Computed values

- BaPdH2 (space group #166): AM05 hole mass (harmonic mean over directions) 0.395 m_e
- C2H8ClN5O (space group P-1), -4.5% uniaxial strain along [001]: HSE06+D3(BJ) (remark: doubtful) hole mass (harmonic mean over directions) 6.051 m_e
- KSbBr4 (space group #12): LDA hole mass (harmonic mean over directions) 0.902 m_e
- K2La2SSe3 (space group #156): PBEsol (remark: doubtful) hole mass (harmonic mean over directions) 0.790 m_e
- Ra2ZrSnO6 (space group #225): r²SCAN+D3(BJ) (remark: doubtful) hole mass (harmonic mean over directions) 1.324 m_e
- Au2CaSiTe4 (space group #121): r2SCAN hole mass (harmonic mean over directions) 0.327 m_e
- Na2AlF5 (space group #123): PBEsol (remark: doubtful) hole mass (harmonic mean over directions) 3.179 m_e
- krypton (space group #225), +3% biaxial strain in the (111) plane, other dimensions held: PBEsol+D3(BJ)+SOC (remark: doubtful) hole mass (harmonic mean over directions) 2.877 m_e
- magnesium thioaluminate (space group #166): rev-vdW-DF2 hole mass (harmonic mean over directions) 0.931 m_e, shear modulus (Hill average) 22.56 GPa, Young's modulus (Hill average) 57.44 GPa, elastic constant C11 108.6 GPa, elastic constant C12 40.74 GPa
- InGaB2As4 (space group #38): r²SCAN+SOC (remark: doubtful: the gap is so narrow that the bands may be inverted) hole mass (harmonic mean over directions) 0.126 m_e
- Cd4SSe2Te (space group #121): r²SCAN-L hole mass (harmonic mean over directions) 0.251 m_e
- KB2TaO6 (space group #148): r²SCAN+D3(BJ) (remark: doubtful) hole mass (harmonic mean over directions) 3.881 m_e
- Mg2Zn3S4Se (space group #44): r2SCAN hole mass (harmonic mean over directions) 0.607 m_e
- AgAu3In4O8 (space group #44): mBJ (remark: doubtful) hole mass (harmonic mean over directions) 0.705 m_e
- InCdBiBr4Cl2 (space group C2): PBEsol hole mass (harmonic mean over directions) 0.679 m_e, shear modulus (Hill average) 5.33 GPa, Young's modulus (Hill average) 14.45 GPa, highest zone-centre vibration of the computed cell 197.4 cm⁻¹, energy of mixing from InCdBiCl6 and InCdBiBr6 in the P312 structure 0.958 meV/atom, Poisson's ratio (Hill average) 0.357
- BaZrN2 (space group #122): r2SCAN hole mass (harmonic mean over directions) 0.889 m_e
- Fr4OCl2 (space group I4/mmm): r2SCAN (remark: doubtful) hole mass (harmonic mean over directions) 0.877 m_e
- C2As2F12N2Te4 (space group #14), at 8 GPa: r²SCAN+D3(BJ) (remark: doubtful) hole mass (harmonic mean over directions) 1.284 m_e
- NaAgS (space group #129): r2SCAN hole mass (harmonic mean over directions) 0.436 m_e
- Li2CaMgF6 (space group #146): vdW-DF (remark: doubtful) hole mass (harmonic mean over directions) 2.829 m_e
- Ba2SrCaS4 (space group P2/m): PBEsol hole mass (harmonic mean over directions) 0.548 m_e, shear modulus (Hill average) 30.04 GPa, Young's modulus (Hill average) 75.28 GPa, Poisson's ratio (Hill average) 0.253, longitudinal speed of sound in a polycrystal 4.805 km/s
- YGaI2Cl2 (space group #2), +2% biaxial strain in the (001) plane, other dimensions held: r²SCAN+rVV10 hole mass (harmonic mean over directions) 0.789 m_e, energy relative to the unstrained cell 2.504 meV/atom, mean in-plane stress, positive in tension 0.534 GPa
- CdBe3S3Se (space group #25): r²SCAN+D3(BJ) hole mass (harmonic mean over directions) 0.530 m_e
- Pb3P2Se6 (space group #147), -1% uniaxial strain along [1-100]: PBEsol hole mass (harmonic mean over directions) 0.285 m_e, energy relative to the unstrained cell 0.168 meV/atom, uniaxial stress, positive in tension -0.186 GPa
- MgCd2Zn2Te5 (space group #44): r2SCAN hole mass (harmonic mean over directions) 0.279 m_e
- KLi2ScSb2 (space group C2/m): MS1 hole mass (harmonic mean over directions) 0.378 m_e
- PbZn3S4 (space group #215): TM hole mass (harmonic mean over directions) 0.852 m_e
- Ba2ZnS3 (space group #62), +0.8% biaxial strain in the (001) plane: r2SCAN hole mass (harmonic mean over directions) 0.801 m_e, energy relative to the unstrained cell 0.847 meV/atom, mean in-plane stress, positive in tension 0.633 GPa
- Zn3HgSSeTe2 (space group #8): r2SCAN hole mass (harmonic mean over directions) 0.191 m_e, highest zone-centre vibration of the computed cell 286.3 cm⁻¹, energy of mixing from Hg4SSeTe2 and Zn4SSeTe2 in the I-42m structure 5.095 meV/atom
- K2NaUBr6 (space group #225): r2SCAN (remark: doubtful) hole mass (harmonic mean over directions) 7.716 m_e
- YAl2CNO (space group R-3m): TASK hole mass (harmonic mean over directions) 0.457 m_e
- BaAg2SiS3Se (space group #8): r2SCAN hole mass (harmonic mean over directions) 0.509 m_e